DFT results

With r2SCAN, harmonic, we obtain for LiCuSe in P4/nmm (element: Cu) an edge wavenumber ratio ν_high/ν_low for the first gap in the r2SCAN lattice vibration spectrum (1 in the absence of a gap) of 1.04, a r2SCAN zero-point vibrational energy of 29.8 meV per atom, a DFT (r2SCAN) vibrational entropy at T = 298 K of 107.1 J/(mol K), a r2SCAN Cu-projected mean phonon frequency ⟨ω⟩ of 98 cm-1, a r²SCAN average force constant of copper of 43 N/m and a single-axis r.m.s. atomic displacement √⟨u²⟩ of Cu at T = 0 K (r2SCAN meta-GGA) of 0.0569 Å. Calculations on CsAgI2 in I-4m2 (temperature: 300) with PET-OMAD, anharmonic (SCPH), at 300 K (on a structure that the potential relaxed and DFT didn't) yield a SCPH atomic volume at room temperature using a machine learning interatomic potential of 40.58 A^3/atom and a lattice vibrational entropy at room temperature (SCPH, ML force field) of 232.8 J/(mol K). With r2SCAN+rVV10, harmonic, we obtain for BaAg2S2 in P-3m1 (element: Ba) an edge wavenumber ratio ν_high/ν_low for the first gap in the r2SCAN lattice vibration spectrum (1 in the absence of a gap) of 1.34, a r2SCAN zero-point vibrational energy of 24.0 meV per atom, a DFT (r2SCAN) vibrational entropy at T = 298 K of 211.0 J/(mol K), a harmonic vibrational heat capacity at 298 K calculated with r2SCAN of 119.5 J/(mol K), a r2SCAN Ba-projected mean phonon frequency ⟨ω⟩ of 96 cm-1 and a 1D u_rms(Ba) at 298 K (r2SCAN+rVV10) of 0.100 Å. With DFT (PBEsol), we obtain for ordered Cs0.5Rb0.5Br in P4/mmm an α_V/3 (300 K) of 40.72 ppm/°C, an average Grüneisen parameter at room temperature of 1.698, an isobaric heat capacity C_p at room temperature of 52.56 J/(mol K) and a S(298.15 K) of 114.04 J/(mol K).